Na6WP4 (space group P63mc)
functional: HSE06 + SOC
undoped Seebeck coefficient (900 K): -76 μV/K

monoclinic Ag$_2$GeHgSeTe$_3$ (space group Cm)
functional: r2SCAN + SOC
remark: The undoped crystal's own electrons and holes change the coefficient by 10 μV/K or more up to 10¹⁸ per cm³ at 300 K, up to 10¹⁹ at 600 K and up to 10²⁰ at 900 K, and the second set's often at heavier doping and lower temperature too. Those values, of which some even have their sign reversed, hang on the gap, and on giving electrons and holes the same relaxation time. r2SCAN usually makes a gap too narrow. HSE06 gives these bands a gap of 0.38 eV
undoped Seebeck coefficient (third, 300 K): -208 μV/K
undoped Seebeck coefficient (third, 600 K): -144 μV/K
undoped Seebeck coefficient (third, 900 K): -55 μV/K

monoclinic As$_3$Cd$_2$I (space group C2/c)
functional: HSE06 + SOC
undoped Seebeck coefficient (best conducting, 900 K): -446 μV/K
undoped Seebeck coefficient (second, 900 K): -691 μV/K
undoped Seebeck coefficient (third, 900 K): -255 μV/K

monoclinic ordered RuSb$_{0.5}$As$_{1.5}$ (space group Pm)
functional: r2SCAN + SOC
remark: The undoped crystal's own electrons and holes change the coefficient by 10 μV/K or more up to 10¹⁹ per cm³ at 600 K and up to 10²⁰ at 900 K, and the second set's often at heavier doping and lower temperature too. Those values hang on the gap, and on giving electrons and holes the same relaxation time. r2SCAN usually makes a gap too narrow. HSE06 gives these bands a gap of 0.64 eV
undoped Seebeck coefficient (best conducting, 300 K): 190 μV/K
undoped Seebeck coefficient (best conducting, 600 K): 98 μV/K
undoped Seebeck coefficient (best conducting, 900 K): 53 μV/K
undoped Seebeck coefficient (second, 300 K): 41 μV/K
undoped Seebeck coefficient (second, 600 K): -43 μV/K
undoped Seebeck coefficient (second, 900 K): -74 μV/K

hexagonal GeLiNd (space group P$\bar{6}$2m)
functional: hybrid DFT (HSE06)
undoped Seebeck coefficient (300 K): -37 μV/K
undoped Seebeck coefficient (600 K): -40 μV/K
undoped Seebeck coefficient (900 K): -32 μV/K

tetragonal AgAlHg$_2$Te$_4$ (space group I$\bar{4}$2m)
functional: r2SCAN + SOC
remark: The undoped crystal's own electrons and holes change the coefficient by 10 μV/K or more up to 10¹⁸ per cm³ at 600 K and up to 10¹⁹ at 900 K, and the second set's often at heavier doping and lower temperature too. Those values, of which some even have their sign reversed, hang on the gap, and on giving electrons and holes the same relaxation time. r2SCAN usually makes a gap too narrow. HSE06 gives these bands a gap of 0.74 eV
undoped Seebeck coefficient (300 K): -474 μV/K
undoped Seebeck coefficient (600 K): -228 μV/K
undoped Seebeck coefficient (900 K): -161 μV/K

Ti2Ru3As2 (space group R3m)
functional: r2SCAN + SOC
remark: The undoped crystal's own electrons and holes change the coefficient by 10 μV/K or more up to 10¹⁸ per cm³ at 600 K and up to 10¹⁹ at 900 K, and the second set's often at heavier doping and lower temperature too. Those values hang on the gap, and on giving electrons and holes the same relaxation time. r2SCAN usually makes a gap too narrow. HSE06 gives these bands a gap of 0.86 eV
undoped Seebeck coefficient (300 K): 173 μV/K
undoped Seebeck coefficient (600 K): 115 μV/K
undoped Seebeck coefficient (900 K): 148 μV/K

orthorhombic B$_7$WY$_3$ (space group Cmcm)
functional: r2SCAN + SOC
remark: The undoped crystal's own electrons and holes change the coefficient by 10 μV/K or more up to 10²¹ per cm³ at 300 K, up to 10²¹ at 600 K and up to 10²¹ at 900 K, and the second set's often at heavier doping and lower temperature too. Those values, of which some even have their sign reversed, hang on the overlap, and on giving electrons and holes the same relaxation time. r2SCAN can close a real gap. HSE06 gives these bands no gap
undoped Seebeck coefficient (a, 300 K): -19 μV/K
undoped Seebeck coefficient (a, 600 K): -7 μV/K
undoped Seebeck coefficient (a, 900 K): -7 μV/K
undoped Seebeck coefficient (b, 300 K): -15 μV/K
undoped Seebeck coefficient (b, 600 K): -7 μV/K
undoped Seebeck coefficient (b, 900 K): -11 μV/K

monoclinic OSb$_2$Se$_2$ (space group C2/m)
functional: HSE06 + SOC
undoped Seebeck coefficient (best conducting, 900 K): -800 μV/K
undoped Seebeck coefficient (second, 900 K): 226 μV/K
undoped Seebeck coefficient (third, 900 K): 834 μV/K

monoclinic AsSeTe (space group C2/m)
functional: HSE06 + SOC
undoped Seebeck coefficient (300 K): 174 μV/K
undoped Seebeck coefficient (600 K): 99 μV/K
undoped Seebeck coefficient (900 K): 81 μV/K

trigonal S$_2$SeSn$_3$ (space group P$\bar{3}$m1)
functional: HSE06 + SOC
undoped Seebeck coefficient (600 K): -33 μV/K
undoped Seebeck coefficient (900 K): -17 μV/K

tetragonal Ba$_3$Ga$_2$O$_6$ (space group I4/mmm)
functional: r2SCAN + SOC
undoped Seebeck coefficient (900 K): -499 μV/K

wurtzite CdO
functional: HSE06 + SOC
undoped Seebeck coefficient (a, 600 K): -717 μV/K
undoped Seebeck coefficient (a, 900 K): -474 μV/K
undoped Seebeck coefficient (c, 600 K): -799 μV/K
undoped Seebeck coefficient (c, 900 K): -521 μV/K

tetragonal Ag$_2$O$_4$S (space group I$\bar{4}$2m)
functional: r2SCAN + SOC
undoped Seebeck coefficient (900 K): -342 μV/K

AgPt2Se3 (space group P-3m1)
functional: r2SCAN + SOC
remark: The undoped crystal's own electrons and holes change the coefficient by 10 μV/K or more up to 10¹⁹ per cm³ at 300 K, up to 10²⁰ at 600 K and up to 10²¹ at 900 K, and the second set's often at heavier doping and lower temperature too. Those values, of which some even have their sign reversed, hang on the gap, and on giving electrons and holes the same relaxation time. r2SCAN usually makes a gap too narrow. HSE06 gives these bands a gap of 0.55 eV
undoped Seebeck coefficient (300 K): -350 μV/K
undoped Seebeck coefficient (600 K): -228 μV/K
undoped Seebeck coefficient (900 K): -194 μV/K

monoclinic ordered WSe$_{0.5}$S$_{1.5}$ (space group Pm)
functional: r2SCAN + SOC
remark: The undoped crystal's own electrons and holes change the coefficient by 10 μV/K or more up to 10¹⁸ per cm³ at 900 K, and the second set's often at heavier doping and lower temperature too. Those values hang on the gap, and on giving electrons and holes the same relaxation time. r2SCAN usually makes a gap too narrow. HSE06 gives these bands a gap of 1.39 eV
undoped Seebeck coefficient (best conducting, 600 K): -115 μV/K
undoped Seebeck coefficient (best conducting, 900 K): -89 μV/K
undoped Seebeck coefficient (second, 600 K): -105 μV/K
undoped Seebeck coefficient (second, 900 K): -81 μV/K
undoped Seebeck coefficient (third, 600 K): -81 μV/K
undoped Seebeck coefficient (third, 900 K): -5 μV/K

defect chalcopyrite Al$_2$Te$_4$Zn
functional: r2SCAN + SOC
undoped Seebeck coefficient (a, 900 K): -307 μV/K
undoped Seebeck coefficient (c, 900 K): -345 μV/K

monoclinic CuGaSe$_3$Zn (space group Cm)
functional: r2SCAN + SOC
remark: The undoped crystal's own electrons and holes change the coefficient by 10 μV/K or more up to 10¹⁸ per cm³ at 600 K and up to 10¹⁹ at 900 K, and the second set's often at heavier doping and lower temperature too. Those values, of which some even have their sign reversed, hang on the gap, and on giving electrons and holes the same relaxation time. r2SCAN usually makes a gap too narrow. HSE06 gives these bands a gap of 1.17 eV
undoped Seebeck coefficient (300 K): -455 μV/K
undoped Seebeck coefficient (600 K): -227 μV/K
undoped Seebeck coefficient (900 K): -159 μV/K

tetragonal BiCuOSe (space group P4/nmm)
functional: r2SCAN + SOC
remark: The undoped crystal's own electrons and holes change the coefficient by 10 μV/K or more up to 10¹⁸ per cm³ at 300 K, up to 10²⁰ at 600 K and up to 10²⁰ at 900 K, and the second set's often at heavier doping and lower temperature too. Those values, of which some even have their sign reversed, hang on the gap, and on giving electrons and holes the same relaxation time. r2SCAN usually makes a gap too narrow. HSE06 gives these bands a gap of 0.72 eV
undoped Seebeck coefficient (300 K): -173 μV/K
undoped Seebeck coefficient (600 K): -114 μV/K
undoped Seebeck coefficient (900 K): -115 μV/K

wurtzite Ge$_{0.5}$Si$_{0.5}$
functional: HSE06 + SOC
undoped Seebeck coefficient (600 K): -262 μV/K
undoped Seebeck coefficient (900 K): -218 μV/K

orthorhombic AsBiS$_3$ (space group Pnma)
functional: HSE06 + SOC
undoped Seebeck coefficient (900 K): -393 μV/K

monoclinic As$_4$Hf$_3$Pd$_4$ (space group Pm)
functional: HSE06 + SOC
undoped Seebeck coefficient (300 K): -13 μV/K
undoped Seebeck coefficient (600 K): -7 μV/K
undoped Seebeck coefficient (900 K): 0 μV/K

tetragonal ordered Mg$_{0.2}$Hg$_{0.8}$Se (space group I$\bar{4}$m2)
functional: HSE06 + SOC
undoped Seebeck coefficient (300 K): -459 μV/K
undoped Seebeck coefficient (600 K): -235 μV/K
undoped Seebeck coefficient (900 K): -167 μV/K

monoclinic AgLaSnTe$_3$ (space group P2$_1$/m)
functional: HSE06 + SOC
undoped Seebeck coefficient (600 K): 336 μV/K
undoped Seebeck coefficient (900 K): 199 μV/K